Simulation summary

CdAlCrS4 (Imma)
functional: r²SCAN+rVV10
unit cell volume (Z = 4): 539.1 Å³

monoclinic RuCoNi2Si8 (P2/m)
functional: MS2
volume of the unit cell: 159.3 Å³
number of atoms in the cell: 12

BiCl (C2/m)
functional: PET-OMAD-S+D3(BJ) (machine-learned potential)
remark: doubtful: it relaxed to a cell whose proportions differ from the given one's by over 8%
cell volume: 447.6 Å³
number of formula units Z: 8
volume per atom: 27.97 Å³

tetragonal Pb2HfSnO6 (P4/mmm)
functional: MACE-MPA-0 (machine-learned potential)
volume of the conventional unit cell: 141.5 Å³
number of formula units Z: 1

orthorhombic Nb6TaMo (Cmcm)
functional: SG4
cell volume V: 550.6 Å³
number of formula units Z: 4
volume per atom: 17.21 Å³

tetragonal Ta5Mo4Zn (P4/mmm)
functional: r2SCAN meta-GGA
unit cell volume (Z = 1): 165.0 Å³

ilmenite KSbO3
functional: r²SCAN+rVV10
cell volume V (hexagonal axes): 455.1 Å³
number of formula units Z: 6
volume per atom: 15.17 Å³

NdMn4Si2 (Cmmm)
functional: r2SCAN meta-GGA
cell volume: 240.8 Å³
number of formula units Z: 2
volume per atom: 17.20 Å³

Ti3As2S6 (R-3m)
functional: r²SCAN+rVV10
conventional cell volume (hexagonal axes): 1325 Å³
number of atoms in the cell: 66
volume per atom: 20.08 Å³

orthorhombic Ti2RuIr2SiO12 (Cmmm)
functional: r²SCAN+U
unit cell volume (Z = 2): 363.6 Å³

Cd2HgS2Te (I-4m2)
functional: r²SCAN+D4
unit cell volume: 339.5 Å³
number of atoms in the cell: 12

tetragonal Ru2Ge3 (I4/mmm)
functional: MACE-MPA-0 (machine-learned potential)
unit cell volume: 146.0 Å³
number of formula units Z: 2
volume per atom: 14.60 Å³

D023 ZrAl3
functional: GGA-PBEsol
volume of the conventional unit cell (Z = 4): 272.8 Å³
volume per atom: 17.05 Å³

tetragonal MnCoNi6 (P4/mmm)
functional: MACE-MPA-0 (machine-learned potential)
cell volume (Z = 1): 89.79 Å³

trigonal NbWHfC3 (P3m1)
functional: HISS+SOC
conventional cell volume (6 atoms): 83.44 Å³

monoclinic Sr2Zn3Si (Cm)
functional: r2SCAN meta-GGA
unit-cell volume: 274.4 Å³
number of atoms in the cell: 12

orthorhombic RbPbIBr2 (Cmc21)
functional: PET-OMat-S (machine-learned potential)
unit cell volume: 820.2 Å³
number of formula units Z: 4

trigonal MgPb3S4 (P3m1)
functional: GGA-PBEsol
volume of the conventional unit cell: 242.8 Å³
number of atoms in the cell: 8
volume per atom: 30.35 Å³

cubic Sr2MgOsO6 (Fm-3m)
functional: MACE-MPA-0 (machine-learned potential)
unit cell volume (Z = 4): 507.8 Å³
volume per atom: 12.70 Å³

trigonal Sc4Sb2SiP (P-3m1)
functional: r2SCAN meta-GGA
volume of the unit cell: 179.5 Å³
number of formula units Z: 1
volume per atom: 22.44 Å³

orthorhombic Li3NbO4 (Pmn21)
functional: r²SCAN+rVV10
volume of the conventional unit cell: 175.5 Å³
number of formula units Z: 2

orthorhombic Sc3SeP2 (Immm)
functional: HSE06 hybrid DFT
volume of the unit cell: 229.1 Å³
number of formula units Z: 2

triclinic AgZn3GaS5 (P1)
functional: r²SCAN+rVV10
volume of the conventional unit cell (20 atoms): 402.2 Å³

CuAl2AsS2 (I-4m2)
functional: N12
conventional cell volume (12 atoms): 231.7 Å³